1. GaAgHf (space group P-6m2): DFT (r2SCAN) energy above hull (E_hull) 139 meV per atom, cohesive energy (E_coh) 4.29 eV atom⁻¹, DOS at the Fermi level 0.47 per eV per atom, unenhanced Sommerfeld coefficient γ 3.36 mJ/(mol K²), density ρ 11.06 g cm⁻³, formation energy with SOC -0.264 eV atom⁻¹
2. LuO2 (space group C2/m): DFT (r2SCAN) lowest zone-center optical phonon frequency (negative if imaginary) 101.4 1/cm, linear CTE α_avg (300 K) 6.737 ppm/K, thermodynamic Grüneisen parameter γth at 300 K 1.320, constant-pressure heat capacity at 300 K 59.01 J/(mol K), standard entropy at 298.15 K 61.86 J/(mol K)
3. Nb2CaSrO6 (space group I-42m): PBEsol+DMFT electronic specific heat coefficient 10.59 mJ/(mol K²)
4. Al2B3N4P (space group Imm2): DFT (PBEsol) lowest zone-center optical phonon frequency (negative if imaginary) 210.6 1/cm, linear CTE α_avg (300 K) 3.143 ppm/K, thermodynamic Grüneisen parameter γth at 300 K 0.865, constant-pressure heat capacity at 300 K 136.7 J/(mol K), standard entropy at 298.15 K 89.88 J/(mol K)
5. BaPd2Pt (space group R-3m): DFT (r2SCAN) energy above hull (E_hull) 50 meV per atom, cohesive energy (E_coh) 4.53 eV atom⁻¹, DOS at the Fermi level 0.68 per eV per atom, unenhanced Sommerfeld coefficient γ 6.44 mJ/(mol K²), density ρ 11.08 g cm⁻³, formation energy with SOC -0.535 eV atom⁻¹
6. Pt6TiSb (space group P4/mmm): DFT (r2SCAN) energy above hull (E_hull) 80 meV per atom, cohesive energy (E_coh) 5.69 eV atom⁻¹, DOS at the Fermi level 0.65 per eV per atom, unenhanced Sommerfeld coefficient γ 12.16 mJ/(mol K²), density ρ 17.51 g cm⁻³, formation energy with SOC -0.498 eV atom⁻¹
7. TiHfSc2As4 (space group P2/m): DFT (r2SCAN) energy above hull (E_hull) 38 meV per atom, cohesive energy (E_coh) 5.15 eV atom⁻¹, DOS at the Fermi level 0.35 per eV per atom, unenhanced Sommerfeld coefficient γ 6.48 mJ/(mol K²), density ρ 6.55 g cm⁻³, formation energy with SOC -1.325 eV atom⁻¹
8. LaTeF (space group P4/nmm): DFT (r2SCAN) lowest zone-center optical phonon frequency (negative if imaginary) 71.52 1/cm, linear CTE α_avg (300 K) 17.21 ppm/K, in-plane (⊥ c) coefficient of linear thermal expansion at 300 K 17.13 ppm/K, linear expansion coefficient α∥c at 300 K 17.39 ppm/K, thermodynamic Grüneisen parameter γth at 300 K 2.180, constant-pressure heat capacity at 300 K 73.92 J/(mol K)
9. Fe8Nb3Mg (space group R3m): DFT (r2SCAN) energy above hull (E_hull) 23 meV per atom, cohesive energy (E_coh) 4.86 eV atom⁻¹, DOS at the Fermi level 0.82 per eV per atom, unenhanced Sommerfeld coefficient γ 23.0 mJ/(mol K²), density ρ 7.63 g cm⁻³
10. VRu3, (111) film, about 9 Å thick: PBEsol+DMFT electronic specific heat coefficient 11.408 mJ/(mol K²)
11. palmierite-type barium orthovanadate (Ba3V2O8): r²SCAN, harmonic, at constant volume CV(298 K) from r2SCAN harmonic phonons 254 J/(mol K)
12. delta-GaSe (space group P63mc): r²SCAN+rVV10 phonon entropy at 50 K 9.8 J/(mol K), phonon entropy at 100 K 26.2 J/(mol K), phonon entropy at 200 K 52.8 J/(mol K), phonon entropy at 298 K 71.0 J/(mol K), phonon entropy at 600 K 104.8 J/(mol K), phonon entropy at 1000 K 130.0 J/(mol K); vs experiment: GaSe (phase not stated): standard entropy = 16.8 cal/(mol K) (298 K)
13. Fe6InGa3Al2 (space group Cm): PBEsol+DMFT electronic specific heat coefficient 256.7 mJ/(mol K²)
14. Co2NiAg (space group P4mm), (110) surface, 5.5 Å film: PBEsol+DMFT electronic specific heat coefficient 105.84 mJ/(mol K²)
15. PdTiGe (space group P-62m): DFT (r2SCAN) energy above hull (E_hull) 30 meV per atom, cohesive energy (E_coh) 4.93 eV atom⁻¹, DOS at the Fermi level 0.36 per eV per atom, unenhanced Sommerfeld coefficient γ 2.55 mJ/(mol K²), density ρ 8.08 g cm⁻³
16. TiZn2Ge (space group P4/mmm): PBEsol+DMFT electronic specific heat coefficient 3.392 mJ/(mol K²)